Simulation summary

Compound & Space group & Case & expt. & Method & Remark & Result \\
\hline
In$_5$Ni$_3$Tm$_2$ & Cmc2$_1$, No. 36 & (100) face, ISPIN = 1 & - & r2SCAN & - & vacuum work function 4.18 eV \\
NaHBrCl & Cm & - & - & r2SCAN+rVV10 & - & hole effective mass at 7° from the a axis 1.4 m0; m$_h$* along b 3.2 m0; valence-band hole effective mass at an angle of 7° to the reciprocal axis c* 14 m0 \\
CeNiSi$_2$ & Cmcm, No. 63 & - & - & r2SCAN & - & worst-axis ρ$_{0λ}$ 40.5 ×10⁻¹⁶ Ω m² \\
In3PTe3 & Cc & - & - & TASK & - & computed band gap 0.80 eV \\
β-SnS & Cmcm & +3% biaxial strain in the (001) plane, other dimensions held & unstrained SnS (orthorhombic, Pnma): band gap = 1.11 eV (single crystal, 77 K, indirect, optical absorption) & HSE06 & - & computed band gap 0.97 eV \\
Bi$_2$CrO$_6$Pa & P1, No. 1 & - & - & r2SCAN+U & - & size of the spin moment per chromium atom with spin-orbit interaction included 2.62 Bohr magnetons \\
Pb$_2$Se$_3$TeZn$_2$ & C2, No. 5 & - & - & PBEsol & - & mean distance d$_{avg}$ of the 4 nearest atoms from the Pb site 2.987 Å \\
LaNbO$_6$Sr$_2$ & P2$_1$/c, No. 14 & valence-band holes & - & r2SCAN with spin–orbit coupling & The holes are so heavy that they may hop rather than move in bands, which the calculation assumes & thermoelectric power at 900 K and a carrier density of 1e+18 cm⁻³ 855 uV/K; thermoelectric power at 900 K and a carrier density of 1e+19 cm⁻³ 657 uV/K; thermoelectric power at 900 K and a carrier density of 1e+20 cm⁻³ 458 uV/K; thermoelectric power at 900 K and a carrier density of 1e+21 cm⁻³ 260 uV/K \\
Cl$_5$Fr$_2$V & P4/mmm, No. 123 & - & - & r2SCAN+U+rVV10 & - & average volume per atom 33.8 Å3/atom \\
ZnH$_2$C$_4$O$_4$ & C2/c, No. 15 & Co at the C position & - & r2SCAN, against HSE06's band edges & - & donor energy level below the bottom of the conduction band 1.87 eV; energy separation between the deepest defect level and the nearest band edge 1.87 eV; defect-related photoluminescence (PL) peak energy 2.12 eV; defect capture barrier E$_b$ (classical) 1.61 eV \\
F$_7$PSn & P1, No. 1 & valence-band holes & - & HSE06 with spin–orbit coupling & The holes are so heavy that they may hop rather than move in bands, which the calculation assumes & thermoelectric power at 300 K and a carrier density of 1e+18 cm⁻³ 703 uV/K; thermoelectric power at 300 K and a carrier density of 1e+19 cm⁻³ 504 uV/K; thermoelectric power at 300 K and a carrier density of 1e+20 cm⁻³ 307 uV/K; thermoelectric power at 300 K and a carrier density of 1e+21 cm⁻³ 116 uV/K \\
AlLa$_6$Si$_2$ & Immm, No. 71 & - & - & r2SCAN & - & shear modulus 23.2 GPa; elastic modulus 58.7 GPa; ν 0.26; density 5.50 g/cc; modulus of hydrostatic compression 41.4 GPa; universal anisotropy index A^U 0.12 \\
Hf$_2$O$_6$Ti & C2/m, No. 12 & - & - & PBEsol & - & ε$_s$ 23.0 \\
amorphous LaAlO$_3$ & - & C interstitial & - & HSE06 & this method missed its lab check; a learned potential made the glass & std. dev. over sites, vertical level vs. VBM, -1 → 0 0.41 eV; std. dev. over sites, vertical level vs. VBM, -2 → -1 0.29 eV; std. dev. over sites, vertical level vs. VBM, -3 → -2 0.51 eV; std. dev. over sites, vertical level vs. VBM, -3 → -4 0.27 eV; std. dev. over sites, vertical level vs. VBM, -4 → -3 0.52 eV \\
V5Se2S2 & C2/m & +3.6% biaxial strain in the (001) plane & - & HSE12s & - & computed band gap 0.00 eV \\
Bi$_2$O$_8$Pd$_3$Rh & P-1, No. 2 & - & - & r2SCAN & - & σ$_{abs}$/V for a small spherical nanoparticle in water at λ = 400–700 nm 8.1 μm²/μm³; σ$_{abs}$/V for a small spherical nanoparticle in water at λ = 700–1350 nm 6.8 μm²/μm³ \\
Ag$_7$EuGaSe$_8$Sn$_3$Te$_4$ & P1, No. 1 & - & - & r2SCAN+rVV10 & the magnetic order is undecided & magnetic moment per atom 0.29 Bohr magnetons per atom \\
Al$_3$B$_2$N$_3$P$_2$ & R3m, No. 160 & - & - & r2SCAN & - & density 3.020 g/cc; average nearest-neighbor distance ⟨d$_{NN}$⟩ 1.834 Å; lattice parameter a 3.133 Å; c-axis lattice parameter 40.07 Å; mean first-shell distance at the B site 1.802 Å \\
BCr$_3$Fe$_3$Si$_2$ & P-62m, No. 189 & - & - & r2SCAN & - & average volume per atom 11.1 Å3/atom \\
CuF$_8$InNa$_2$ & P-1, No. 2 & - & - & r2SCAN & - & shortest Cu–F distance 1.76 Å; shortest In–F distance 2.03 Å; shortest Na–F distance 2.24 Å \\
GeO$_4$V & I4$_1$md, No. 109 & - & - & r2SCAN & - & shear modulus 140 GPa; elastic modulus 356 GPa \\
AlCr$_2$S$_6$Sc & R3, No. 146 & - & - & r2SCAN shifted to the HSE06 gap & - & long-wavelength index of refraction 2.91; electronic dielectric constant 8.47; refractive index n (λ = 589 nm) 3.67; optical birefringence (λ → ∞) 0.073; birefringence at a wavelength of 589 nm 0.017; photon energy at which the direct absorption coefficient reaches 1 μm⁻¹ 2.01 eV \\
BiPu$_3$Rb$_3$Se$_8$ & C2/m, No. 12 & - & - & r2SCAN+rVV10 & - & magnetic moment per atom 0.93 Bohr magnetons per atom \\
O$_5$Sc$_2$Sr$_2$ & P4/mmm, No. 123 & ε$_{biax}$ = -2.25% in the (100) plane, all other strains zero & - & DD-r2SCANH & - & computed smallest direct gap 4.580 eV \\